Computed values

According to HSE06+D3, P2S in Cmcm, #63 has a total spin moment of 0.00 μB per formula unit.
According to r²SCAN, Mn3Ni3AsP2 in P-62m has a magnetic moment of 0.00 μB per formula unit.
According to r²SCAN, Sc3Co3Ge2As in P-62m (remark: the magnetic order is undecided) has a total spin moment of 0.00 μB/formula unit.
At the r²SCAN+rVV10 level, Hg3Se2Br2 in I213, #199 shows a magnetic moment of 0.00 μB per formula unit.